Simulation summary

| Compound | Space group | System | expt. | Method | Remark | Result |
|---|---|---|---|---|---|---|
| amorphous (ZrO$_{2}$)$_{0.7}$(SrO)$_{0.3}$ | - | - | - | r2SCAN with HSE06's shift | a learned potential made the glass | theoretical E$_{Tauc}$ 5.24 eV; index of refraction at 633 nm 2.040 |
| (100)-oriented PtAuTe$_{4}$ surface | P2/m | - | - | r2SCAN+rVV10 | - | work function 4.9 eV |
| BaMgIrAl$_{2}$ | P4/mmm | - | - | r²SCAN | - | total spin magnetic moment with spin-orbit coupling 0.64 μB per formula unit |
| chalcopyrite AgAlS2 | I-42d | - | band gap 3.13 eV (chalcopyrite) | r2SCAN0 | - | theoretical bandgap energy 4.2 eV |
| ZnAlAsTe | R3m | - | - | r2SCAN+rVV10 | no self-trapped carrier was found | self-trapping energy of the hole polaron 0.00 eV |
| (100)-oriented sodium manganese pyrophosphate surface | P$\bar{1}$ | outermost layer O, subsurface MnO | - | r2SCAN+U | - | on-site magnetic moment μ of the outermost Mn atoms 4.08 Bohr magnetons |
| Cr$_{2}$GeSb$_{4}$O$_{13}$ | Cc | - | - | r2SCAN+U | - | ΔH$_{f}$ -1.7 eV atom⁻¹ |
| ScRu6P4 | P-6m2 | start: PBEsol | - | G₀W₀@PBEsol | - | inelastic lifetime τ of 2 eV electrons from PBEsol-based G0W0 9.2 fs; hot-electron inelastic scattering length at 2 eV by G0W0 starting from PBEsol 1.3 nm; τ$_{h}$ at 2 eV (G₀W₀, PBEsol starting point) 3.9 fs; hole inelastic mean free path at 2 eV (G0W0 on top of PBEsol) 0.7 nm; hot-electron inelastic scattering length at 5 eV by G0W0 starting from PBEsol 0.6 nm |